| Crystal | Symmetry | System | Functional | Remark | Result |
|---|---|---|---|---|---|
| InRuCaBaO<sub>6</sub> | No. 216 | - | MVS | not the ground state; doubtful | hole effective mass (harmonic mean over directions) 1.898 m_e |
| YCa<sub>2</sub>SbO<sub>6</sub> | No. 225 | - | DFT (LDA) | - | hole effective mass (harmonic mean over directions) 1.321 m_e |
| Sn<sub>5</sub>S<sub>2</sub>Se<sub>2</sub>Te | No. 160 | - | mTASK | doubtful | hole effective mass (harmonic mean over directions) 0.105 m_e |
| ScCsSe<sub>2</sub> | No. 15 | - | DFT (LDA) | - | hole effective mass (harmonic mean over directions) 1.343 m_e |
| NbCsS<sub>3</sub> | No. 38 | - | DFT (r2SCAN) | doubtful: it relaxed to a cell whose proportions differ from the given one's by over 8% | hole effective mass (harmonic mean over directions) 1.081 m_e |
| YLuAl2O6 | P-3m1 | +2% uniaxial strain along [1-100] | TASK | - | hole effective mass (harmonic mean over directions) 1.380 m_e |
| K2PtSeS | C2/c | - | EV93 | doubtful | hole effective mass (harmonic mean over directions) 1.643 m_e |
| Sn<sub>2</sub>ScLiO<sub>6</sub> | No. 146 | - | DFT-PBEsol | doubtful | hole effective mass (harmonic mean over directions) 3.527 m_e |
| ordered Ta<sub>0.5</sub>Nb<sub>0.5</sub>N | No. 44 | -2% biaxial strain parallel to (001) | DFT-PBEsol | doubtful: the gap is so narrow that the bands may be inverted | hole effective mass (harmonic mean over directions) 0.757 m_e |
| AlCd<sub>2</sub>AuS<sub>4</sub> | No. 121 | - | hybrid DFT (HSE06) | doubtful | hole effective mass (harmonic mean over directions) 0.889 m_e |
| AgF<sub>2</sub>H | No. 166 | +1% biaxial strain parallel to (0001) | rSCAN | doubtful | hole effective mass (harmonic mean over directions) 5.445 m_e |
| PtSnSe3 | C2/m | +1.8% shear strain between [100] and [010] | rev-vdW-DF2 | - | hole effective mass (harmonic mean over directions) 1.292 m_e; E(ε) − E(0) 0.185 meV per atom; shearing stress (τ) 0.124 GPa |
| ZrPd2O6 | P-31m | - | DFT-PBEsol | - | hole effective mass (harmonic mean over directions) 1.374 m_e; G<sub>H</sub> 88.16 GPa; Hill Young's modulus E<sub>H</sub> 232.5 GPa; stiffness matrix element C11 348.2 GPa; stiffness matrix element C12 175.8 GPa |
| TlNa4Cl5 | Immm | - | DFT-PBEsol | doubtful | hole effective mass (harmonic mean over directions) 0.659 m_e |
| Sc<sub>2</sub>Se<sub>2</sub>Te | No. 160 | - | r2SCAN+rVV10 | - | hole effective mass (harmonic mean over directions) 0.479 m_e |
| SnSi<sub>6</sub>C<sub>7</sub> | No. 119 | - | DFT-PBEsol | doubtful | hole effective mass (harmonic mean over directions) 0.622 m_e |